First-principles data

r2SCAN+rVV10 gives Ca4P2Te in I-42d an energy above the convex hull of 0.0 meV atom⁻¹, a cohesion energy of 4.14 eV per atom, a crystal density of 3.26 g/cm^3 and a formation enthalpy with spin-orbit coupling of -1.506 eV per atom. r2SCAN+rVV10 predicts that HgGa2I2 in R-3m, no. 166 has an energy above the convex hull of 86 meV atom⁻¹, a cohesion energy of 2.16 eV per atom, a crystal density of 6.16 g/cm^3 and a formation enthalpy with spin-orbit coupling of -0.205 eV per atom. r²SCAN gives MgCo2Ga2 in P4/m, no. 83 an energy above the convex hull of 75 meV atom⁻¹, a cohesion energy of 3.49 eV per atom and a crystal density of 6.93 g/cm^3. r²SCAN gives h-BN-type ZnO in P63/mmc an energy above the convex hull of 59 meV atom⁻¹, a cohesion energy of 3.73 eV per atom and a crystal density of 5.97 g/cm^3. When ZnO (P63mc) is measured, the cohesive energy is 728.18 kJ/mol (standard enthalpy of atomisation at 298 K). When ZnO (hexagonal, P63mc) is measured, the density is 5606 kg/m³, or 5.606 g/cm³ (293 K). r2SCAN+U predicts that Ca2ScWO6 in C2/m, no. 12 has an energy above the convex hull of 34 meV atom⁻¹ and a crystal density of 5.50 g/cm^3. r²SCAN gives MgAl2O4 in R3m, no. 160 an energy above the convex hull of 19 meV atom⁻¹, a cohesion energy of 6.13 eV per atom and a crystal density of 3.58 g/cm^3. When MgAl2O4 (Fd-3m) is measured, the cohesive energy is 6.101 eV per atom. When MgAl2O4 (spinel, Fd-3m) is measured, the density is 3.6 g/cm³ (296 K). r²SCAN predicts that ordered Sr0.5Ca0.5N in C2/m, no. 12 has an energy above the convex hull of 5 meV atom⁻¹, a cohesion energy of 4.15 eV per atom and a crystal density of 3.25 g/cm^3. r2SCAN+rVV10 gives Ca6As2PI3 in C2/m, no. 12 an energy above the convex hull of 0.0 meV atom⁻¹, a cohesion energy of 3.93 eV per atom, a crystal density of 3.70 g/cm^3 and a formation enthalpy with spin-orbit coupling of -1.643 eV per atom. r2SCAN+rVV10 gives BiInS in Pnma, no. 62 an energy above the convex hull of 0.0 meV atom⁻¹, a cohesion energy of 3.23 eV per atom, a crystal density of 6.84 g/cm^3 and a formation enthalpy with spin-orbit coupling of -0.459 eV per atom. r²SCAN predicts that W2O3(PO4)2 in P21/m, no. 11 has an energy above the convex hull of 5 meV atom⁻¹, a cohesion energy of 5.90 eV per atom, a crystal density of 5.21 g/cm^3 and a formation enthalpy with spin-orbit coupling of -2.298 eV per atom. r2SCAN+rVV10 predicts that Cs2AcNpSe4 in P2/m, no. 10 has an energy above the convex hull of 10 meV atom⁻¹, a cohesion energy of 4.58 eV per atom, a crystal density of 6.01 g/cm^3 and a formation enthalpy with spin-orbit coupling of -1.914 eV per atom. r²SCAN gives Li5PS4Cl2 in Amm2, no. 38 an energy above the convex hull of 19 meV atom⁻¹, a cohesion energy of 3.54 eV per atom and a crystal density of 1.97 g/cm^3. r2SCAN+rVV10 predicts that SrCa2BiN in P4/mmm, no. 123 has an energy above the convex hull of 20 meV atom⁻¹, a cohesion energy of 3.93 eV per atom, a crystal density of 5.23 g/cm^3 and a formation enthalpy with spin-orbit coupling of -1.170 eV per atom. r²SCAN predicts that Yb2Cu(SO4)2(TeO3)2 in P-1 has an energy above the convex hull of 0.0 meV atom⁻¹, a cohesion energy of 4.63 eV per atom, a crystal density of 5.34 g/cm^3 and a formation enthalpy with spin-orbit coupling of -1.871 eV per atom. r2SCAN+rVV10 predicts that C10H10Fe2O6Se2Sn in P-1, no. 2 has an energy above the convex hull of 330 meV atom⁻¹, a cohesion energy of 4.74 eV per atom, a crystal density of 2.53 g/cm^3 and a formation enthalpy with spin-orbit coupling of -0.345 eV per atom. r2SCAN+U gives BaNiPuO6 in C2/c an energy above the convex hull of 136 meV atom⁻¹ and a crystal density of 6.40 g/cm^3. r²SCAN predicts that CaScGa in Pnma has an energy above the convex hull of 32 meV atom⁻¹, a cohesion energy of 3.45 eV per atom and a crystal density of 3.44 g/cm^3. r2SCAN+rVV10 predicts that K3ScSb2 in Ibam, no. 72 has an energy above the convex hull of 0.0 meV atom⁻¹, a cohesion energy of 2.87 eV per atom, a crystal density of 2.87 g/cm^3 and a formation enthalpy with spin-orbit coupling of -0.771 eV per atom. r²SCAN gives YNbNi2Sn2 in Pmn21, no. 31 an energy above the convex hull of 0.0 meV atom⁻¹, a cohesion energy of 4.96 eV per atom, a crystal density of 7.64 g/cm^3 and a formation enthalpy with spin-orbit coupling of -0.562 eV per atom. r2SCAN+rVV10 predicts that K2AuI in P21/m, no. 11 has an energy above the convex hull of 40 meV atom⁻¹, a cohesion energy of 2.72 eV per atom, a crystal density of 4.58 g/cm^3 and a formation enthalpy with spin-orbit coupling of -0.914 eV per atom. r2SCAN+rVV10 predicts that NaBeInBr4 in P21/m, no. 11 has an energy above the convex hull of 11 meV atom⁻¹, a cohesion energy of 3.15 eV per atom and a crystal density of 3.98 g/cm^3. r²SCAN predicts that Mg3ZnO4 in R-3m has an energy above the convex hull of 26 meV atom⁻¹, a cohesion energy of 4.86 eV per atom and a crystal density of 4.47 g/cm^3. r2SCAN+rVV10 gives K2Ca2USe6 in C2/m an energy above the convex hull of 75 meV atom⁻¹, a cohesion energy of 4.26 eV per atom, a crystal density of 4.24 g/cm^3 and a formation enthalpy with spin-orbit coupling of -1.692 eV per atom. r²SCAN gives Na3B6O10Br in Pnma, no. 62 an energy above the convex hull of 0.0 meV atom⁻¹, a cohesion energy of 5.99 eV per atom and a crystal density of 2.62 g/cm^3.